{"formula": "HoErNCl3", "sg": "C2/m, no. 12", "xc": "r2SCAN+rVV10 shifted to the HSE06 gap", "remark": "4f levels left out", "onset of direct absorption at 1 per μm [eV]": 3.88, "theoretical onset above band gap [eV]": 0.82, "onset of direct absorption at 10 per μm [eV]": 4.64, "direct absorption at 589 nm [per μm]": 0.00, "efficiency of an ideal solar cell 0.5 μm thick by direct absorption [%]": 0.1}
{"formula": "Ir(111)/TiO2(101) (P4_2/mnm)", "xc": "r2SCAN+rVV10", "shortest distance across [Å]": 2.03, "interface dipole [eV]": 0.441}
{"formula": "La3YO6", "sg": "R-3, no. 148", "case": "wavelength: 850, thickness: 1000, diameter: 20, bias: 1, gap: HSE06, bands: hse06", "xc": "HSE06, with r2SCAN's spin-orbit correction", "theoretical band gap in the photodiode [eV]": 5.37}
{"formula": "LiLaBiH", "sg": "P4/nmm, no. 129", "xc": "HSE06", "theoretical least direct gap [eV]": 0.52, "theoretical band gap with spin-orbit coupling [eV]": 0.12, "theoretical least direct gap with spin-orbit coupling [eV]": 0.15}
{"formula": "Y2FePt4Si3", "sg": "P-4m2, no. 115", "xc": "r²SCAN", "nearest neighbours (Pt–Si) [Å]": 2.34, "nearest neighbours (Fe–Pt) [Å]": 2.46, "nearest neighbours (Y–Pt) [Å]": 3.14}
{"formula": "Sr3Al2N4", "sg": "Pnna", "case": "at 600 K", "xc": "r²SCAN", "median free path (heat carriers) [nm]": 3.3, "median speed (heat carriers) [km/s]": 3.0, "median lifetime (heat carriers) [ps]": 1.8}
{"formula": "LiTaOsPb", "sg": "F-43m, no. 216", "xc": "SCAN", "hole mass (harmonic mean over directions) [m_e]": 0.468}
{"formula": "Ta2W4Mo", "sg": "R-3m, no. 166", "xc": "r²SCAN", "phonon-limited resistivity at 300 K [μΩ cm]": 5.1}
{"formula": "Mg2CdP2", "sg": "P3m1, no. 156", "xc": "r²SCAN", "r2SCAN gap without the coupling [eV]": 1.22}
{"formula": "YBiO4", "sg": "C2/c, no. 15", "xc": "r2SCAN+rVV10", "bulk modulus [GPa]": 156}
{"formula": "PuH2", "sg": "Fm-3m", "xc": "r²SCAN", "sizes of spin moments (with spin-orbit coupling, Pu) [μB]": 4.22}
{"formula": "CuZn(110) on ZrO2(100) (polar orthorhombic hafnia structure)", "xc": "r2SCAN+rVV10 with HSE06 band edges", "electron barrier [eV]": 1.23}